DFT results

[PET-MAD-S 1.6 (machine-learned potential)] Ga₂TeSe (Pbcm): unit cell volume = 426.3 Å³, number of atoms in the cell = 16
[DFT (PBEsol)] HfIrSb (P4/nmm): unit cell volume (Z = 2) = 130.1 Å³, volume per atom = 21.68 Å³
[r2SCAN+D3(BJ)] Y₂H₂SeS₃ (Pm): unit cell volume (Z = 1) = 175.5 Å³
[r2SCAN+rVV10] ZrRu2O7 (P21/c): unit cell volume = 872.0 Å³, number of atoms in the cell = 80
[r2SCAN meta-GGA] Pb3Hg3SeTe5 (Pmm2): unit cell volume (12 atoms) = 481.4 Å³
[DFT-LDA] MoTeSe (Pmn2₁): unit cell volume = 123.5 Å³, number of atoms in the cell = 6, volume per atom = 20.58 Å³
[r2SCAN meta-GGA] TiTaSi₂Sb₂ (P4mm): unit cell volume = 108.1 Å³, number of formula units Z = 1
[r2SCAN meta-GGA] ScTeSe (Cmcm): unit cell volume (12 atoms) = 325.2 Å³
[MACE-MPA-0 (machine-learned potential)] half-Heusler LuNiSb (F-43m): unit cell volume = 244.9 Å³, number of atoms in the cell = 12
[r2SCAN meta-GGA] BeLa2Sb2S (P-6m2): unit cell volume (Z = 1) = 209.1 Å³
[r2SCAN meta-GGA] CuVF5 (C2/c): unit cell volume = 346.1 Å³, number of atoms in the cell = 28
[r2SCAN+U+rVV10] Co₂Sb₂O₅ (I4₁/a): unit cell volume = 987.8 Å³, number of formula units Z = 8, volume per atom = 13.72 Å³